Calculated properties

Compound & Space group & Theory & Cell volume [Å³] & Number of atoms in the cell \\
\hline
Au4AlGa3O8 & P-3m1 & PBE & 196.3 & 16 \\